DFT results

Compound & Symmetry & System & Theory & Surface IP [eV] \\
\hline
LiCa$_{2}$InGe$_{2}$ & No. 62 & (101) slab, Li-terminated, with LiGe beneath, from the bulk band edges & r2SCAN & 2.82 \\
Tl$_{4}$Sr$_{3}$O$_{5}$ & No. 12 & (100) slab & r2SCAN & 5.12 \\
Bi13O20 & I23 & (100) surface, ending in 2 O over Bi2O2, from the bulk band edges & HSE06 & 5.29 \\
Ga2Al4O9 & P-3c1 & (10-11) surface, ending in 3 O over GaAl2, from the bulk band edges & HSE06 & 9.27 \\